Formula & Space group & System & Theory & Remark & Result \\
\hline
TaLaCa$_2$O$_6$ & Pc, no. 7 & T/K = 300 & r2SCAN & - & κ$_{lat}$ (a axis) 1.8 W/(m K); b-axis lattice thermal conductivity 1.6 W/(m K); phonon thermal conductivity parallel to c 1.8 W/(m K) \\
Ba2CoWO6 & Fm-3m & (111) surface & r2SCAN & - & surface energy per unit area 0.97 J m⁻² \\
AlGa$_2$AuLa & Imm2, no. 44 & - & r2SCAN & - & ρλ along the worst axis 25.3 ×10⁻¹⁶ Ω m² \\
HgCd2S2Se & R3m & - & HSE06 & - & volume per atom 26.8 Å3/atom \\
Mn2Co3Al & Cmmm & +1% uniaxial strain along [001] & r2SCAN & - & density of electronic states g(E) within roughly 0.2 eV on either side of the Fermi level 0.403 states/eV per atom; spin polarization near the Fermi level 66.19 %; largest single-site spin moment (m$_{max}$) 2.961 μB \\
monoclinic Ga$_2$O$_3$ & - & complex formed by a N substitutional on O and a Zn substitutional on Ga & HSE06 & the host may rearrange around N_O–Zn_Ga(+4) & (+3/+4) defect level above the top of the valence band 0.62 eV; (+3/+4) defect level below the bottom of the conduction band 3.57 eV \\
Ag2CoF4 & Pbca & - & r²SCAN+U & - & ΔE$_f$ -1.66 eV per atom \\
Co$_{12}$Ta$_2$P$_7$ & P-6, no. 174 & - & r2SCAN & - & C11 399 GPa; C12 187 GPa; C13 172 GPa; C33 367 GPa; C44 122 GPa \\
Al$_2$Zn$_3$Ag$_2$ & C2/m, no. 12 & - & r2SCAN & - & ΔE$_f$ 0.02 eV per atom \\
Ho$_3$NSe$_3$ & C2/c, no. 15 & - & r2SCAN & - & B/G 1.80; speed of longitudinal sound waves 4.03 km s⁻¹; transverse speed of sound 2.28 km s⁻¹; average acoustic velocity 2.53 km s⁻¹; T$_{Debye}$ 262 K; κ$_L$,min 0.58 W/(m K) \\
In3Ga & Fm-3m & - & r2SCAN & - & number of electrons in occupied 4p states per Ga atom 1.7; E$_F$-referenced center of mass of the occupied Ga 4p partial DOS -3.45 eV \\
xenotime YPO$_4$ & I4$_1$/amd, no. 141 & Mg substitutional on Y & r²SCAN with HSE06 band edges & further charges may be stable & emission linewidth at room temperature for electron capture by the 0 charge state 0.80 eV \\
TaLaON$_2$ & I2$_1$2$_1$2$_1$, no. 24 & - & r²SCAN+rVV10 & - & magnetization M 0.00 μB/atom \\
Cu$_2$PtMn & P4/mmm, no. 123 & - & PBEsol+SOC & - & density of electronic states g(E) within roughly 0.2 eV on either side of the Fermi level 0.364 states/eV per atom; largest single-site spin moment (m$_{max}$) 3.790 μB; maximum on-site orbital magnetic moment (absolute value) 0.041 μB \\
Fe$_5$Ge (0001) surface & P-3m1, no. 164 & half a plane of Ge termination above Fe & r2SCAN & - & isotropic surface stress f (tensile positive) 2.0 N/m \\
GaHgLa & P6$_3$/mmc, no. 194 & - & LDA & - & volume per atom 23.7 Å3/atom \\